First-principles data

Formula	Symmetry	Method	Result
Sc5Ni4Si6	Immm	r2SCAN	EFG V_zz (Ni) 3.57 ×10²¹ V/m²; η_Q(Ni) 0.48; magnitude of the Ni quadrupole coupling constant 14.0 MHz; maximum nickel nuclear quadrupole resonance (NQR) frequency 7.25 MHz
ZrPoO	P4/nmm	r²SCAN+rVV10	EFG V_zz (O) 2.08 ×10²¹ V/m²; η_Q(O) 0.00; magnitude of the O quadrupole coupling constant 1.29 MHz; maximum oxygen nuclear quadrupole resonance (NQR) frequency 0.386 MHz
TeO2 (tellurium dioxide)	Fdd2	r2SCAN	EFG V_zz (Te) -49.4 ×10²¹ V/m²; η_Q(Te) 0.50; EFG V_zz (O) 11.5 ×10²¹ V/m²; η_Q(O) 0.56; magnitude of the O quadrupole coupling constant 7.15 MHz; maximum oxygen nuclear quadrupole resonance (NQR) frequency 2.03 MHz
Cu5As	Cmmm	r2SCAN	EFG V_zz (As) 3.54 ×10²¹ V/m²; η_Q(As) 0.21; magnitude of the As quadrupole coupling constant 26.6 MHz; maximum arsenic nuclear quadrupole resonance (NQR) frequency 13.4 MHz
YRh4CuSn2	R-3m	r2SCAN	EFG V_zz (Y) -3.78 ×10²¹ V/m²; η_Q(Y) 0.00; EFG V_zz (Cu) -0.62 ×10²¹ V/m²; η_Q(Cu) 0.00; magnitude of the Cu quadrupole coupling constant 3.29 MHz; maximum copper nuclear quadrupole resonance (NQR) frequency 1.65 MHz
Y4MgCr3O12	P-1	r²SCAN+U	EFG V_zz (Mg) -1.43 ×10²¹ V/m²; η_Q(Mg) 0.38; magnitude of the Mg quadrupole coupling constant 6.87 MHz; maximum magnesium nuclear quadrupole resonance (NQR) frequency 2.01 MHz
YAgCdCl6	P-31c	r²SCAN+rVV10	EFG V_zz (Cl) -7.60 ×10²¹ V/m²; η_Q(Cl) 0.68; magnitude of the Cl quadrupole coupling constant 15.0 MHz; maximum chlorine nuclear quadrupole resonance (NQR) frequency 8.07 MHz
Ba5Zn4Al	P4/mmm	r2SCAN	EFG V_zz (Al) -1.02 ×10²¹ V/m²; η_Q(Al) 0.00; magnitude of the Al quadrupole coupling constant 3.63 MHz; maximum aluminum nuclear quadrupole resonance (NQR) frequency 1.09 MHz
Ti6CuC4	Cmcm	r2SCAN	EFG V_zz (Cu) -4.35 ×10²¹ V/m²; η_Q(Cu) 0.32; magnitude of the Cu quadrupole coupling constant 23.1 MHz; maximum copper nuclear quadrupole resonance (NQR) frequency 11.8 MHz
Sc3RuRh2Al3	P-62m	r2SCAN	EFG V_zz (Sc) 1.04 ×10²¹ V/m²; η_Q(Sc) 0.63; magnitude of the Sc quadrupole coupling constant 5.55 MHz; maximum scandium nuclear quadrupole resonance (NQR) frequency 1.14 MHz; EFG V_zz (Ru) 8.73 ×10²¹ V/m²; η_Q(Ru) 0.00
Ba2CoB6O12	R-3	r²SCAN+U	EFG V_zz (Ba) 6.86 ×10²¹ V/m²; η_Q(Ba) 0.02; magnitude of the Ba quadrupole coupling constant 39.2 MHz; maximum barium nuclear quadrupole resonance (NQR) frequency 19.6 MHz; EFG V_zz (Co) 9.01 ×10²¹ V/m²; η_Q(Co) 0.45
Li2CaPuCl8	P-1	r²SCAN+U	EFG V_zz (Li) 0.075 ×10²¹ V/m²; η_Q(Li) 0.28; magnitude of the Li quadrupole coupling constant 0.073 MHz; maximum lithium nuclear quadrupole resonance (NQR) frequency 0.037 MHz; EFG V_zz (Ca) -2.69 ×10²¹ V/m²; η_Q(Ca) 0.86
La2RhPt4Ga3	P-4m2	r2SCAN	EFG V_zz (La) 4.21 ×10²¹ V/m²; magnitude of the La quadrupole coupling constant 21.0 MHz; maximum lanthanum nuclear quadrupole resonance (NQR) frequency 4.46 MHz; EFG V_zz (Rh) -4.72 ×10²¹ V/m²; η_Q(Rh) 0.00
BaScIO6	P312	r2SCAN	EFG V_zz (O) 13.7 ×10²¹ V/m²; η_Q(O) 0.07; magnitude of the O quadrupole coupling constant 8.47 MHz; maximum oxygen nuclear quadrupole resonance (NQR) frequency 2.54 MHz
ScCu2Zn2Ga2	C2/m	r2SCAN	EFG V_zz (Ga) 3.23 ×10²¹ V/m²; η_Q(Ga) 0.29; magnitude of the Ga quadrupole coupling constant 13.3 MHz; maximum gallium nuclear quadrupole resonance (NQR) frequency 6.76 MHz
Na5ErMo4O16	I41/a	r2SCAN	EFG V_zz (Mo) -7.31 ×10²¹ V/m²; η_Q(Mo) 0.16; magnitude of the Mo quadrupole coupling constant 3.89 MHz; maximum molybdenum nuclear quadrupole resonance (NQR) frequency 1.16 MHz